## LaYSi<sub>2</sub> in Amm2
r2SCAN meta-GGA results
volume: 24 Å³ per atom

## TiNb<sub>3</sub> in P4/mmm
r2SCAN meta-GGA results
permittivity at 633 nm (ε1): -4.8
permittivity at 633 nm (ε2): 15

## CuMn<sub>2</sub>O<sub>4</sub> in I4<sub>1</sub>/amd
r2SCAN+U results
log moment slope with log volume: 0.52
hydrostatic bulk modulus: 161 GPa
experimental value: CuMn2O4 (Fd-3m): bulk modulus = 198 GPa

## calcite LuBO<sub>3</sub>, at 600 K
r2SCAN meta-GGA results
frequency below which heat is carried (50%): 61 cm-1
frequency below which heat is carried (90%): 169 cm-1

## Mn<sub>3</sub>O<sub>5</sub>(OH) in Pnma, (101) slab
r2SCAN meta-GGA results
surface ionization energy: 5.9 eV

## Sc<sub>6</sub>PtAg<sub>5</sub> in Immm
r2SCAN meta-GGA results
mean Bader charge (Sc): 1.57 e
mean Bader charge (Pt): -2.35 e
mean Bader charge (Ag): -1.41 e

## SnNb(PO<sub>4</sub>)<sub>2</sub> in C2/m
r2SCAN meta-GGA results
sizes of spin moments (with spin-orbit coupling, Nb): 0.45 μB

## MnIr6Al5 in Cmmm
r2SCAN meta-GGA results
log moment slope with log volume: 0.31
hydrostatic bulk modulus: 245 GPa

## Hf<sub>2</sub>NbZn<sub>2</sub> in C2/m
r2SCAN meta-GGA results
states at Fermi level with spin-orbit coupling: 0.69 per eV per atom
cohesive energy with spin-orbit coupling: 4.36 eV/atom

## TiPd<sub>9</sub>Al<sub>2</sub> in P4/mmm
r2SCAN meta-GGA results
computed band gap: 0.0 eV

## Zn(IO<sub>3</sub>)(OH) in Cc
HSE06 hybrid DFT results
computed least direct gap: 5.21 eV
computed band gap with spin-orbit coupling: 4.88 eV
computed least direct gap with spin-orbit coupling: 5.08 eV

## P-4m2 InGaSb2(100) [zincblende (110)] on P213 RuSi(100)
r2SCAN+rVV10 with HSE06 band edges results
valence offset (film less substrate): -0.09 eV
conduction offset (film less substrate): -0.67 eV